Calculated properties

La₂PdZn₃Ge₄ [#115] | r2SCAN | CIELAB lightness L* 81 | colour parameter a* -1 | color parameter b* 1 | C* (CIELAB color) 2
SrHg₂F₈ [#97] | Boltzmann equation in r2SCAN | mean ratio of phonon line width to phonon frequency at 300 K (DFT-BTE, r2SCAN) 13.36 %
Sr₂Ag₂RuO₆ [#12] | r2SCAN (remark: has imaginary modes) | most imaginary phonon frequency -37 cm-1
MnTiSnO₆ [#102] | r2SCAN+U | maximum integrated spin magnetization within an atomic sphere 2.62 Bohr magnetons | total energy of the lowest non-AM ordering minus that of the lowest AM ordering -7.0 meV per magnetic atom
Ni13As2 [P-1] | r2SCAN | magnetization 0.47 T | spin polarization at the Fermi level -65 %
GaTi2V2Se8 [Imm2], (011) surface, ending in Ga over Se, from the bulk band edges | r2SCAN | surface ionization energy 5.67 eV
FeRh₄ZnIn₂ [#123] | r2SCAN | average volume per atom 14.9 Å³ per atom
gaspéite (NiCO₃), (101̄0) surface plane, outermost layer O, subsurface NiCO | r2SCAN+U | perpendicular relaxation of the outermost oxygen atoms away from the slab's central plane -0.04 Å
Ca₃Fe₂Si₃O₁₂ [#230] | optB88-vdW | Fe spin moment 3.84 Bohr magnetons
Tl₂SbF₅ [#63] | r2SCAN+rVV10 | Sb 5p electron count per atom (filled states) 1.3 | DOS-weighted average of E − E_VBM over occupied Sb 5p states -4.02 eV | F 2p electron count per atom (filled states) 5.6 | DOS-weighted average of E − E_VBM over occupied F 2p states -3.63 eV
tetragonal Mo₃B₂(100)/rhombohedral Bi₂Te₂Se(0001) junction | r2SCAN+rVV10 (remark: this method failed a lab check: work of separation) | separation work 2.03 J/m²
R-3 CrCl3(0001) on P-4m2 AlInP2(100) [zincblende (110)] | r2SCAN+rVV10 with HSE06 band edges | valence band lineup (CrCl₃ measured from AlInP₂) -2.50 eV | conduction band lineup (CrCl₃ measured from AlInP₂) -0.78 eV
HfMnAu₆ [#12] | r2SCAN | electronic DOS at the Fermi energy 0.33 per eV per atom
hexagonal Ti(0001)/cubic CdSe(110) Schottky contact | r2SCAN+rVV10 with HSE06 band edges (remark: this method failed a lab check: a barrier's change between two metals on one substrate) | Ec − EF at the interface -0.39 eV | EF − Ev at the interface 1.78 eV
film of CaGe on ZnO(101̄0) | r2SCAN with HSE06 band edges (remark: this method failed its lab check) | Ec − EF at the interface -0.26 eV | EF − Ev at the interface 2.76 eV
CuZrNS [#166], at 300 kelvin | r2SCAN | 50% thermal conductivity accumulation frequency 81 cm-1 | 90% thermal conductivity accumulation frequency 376 cm-1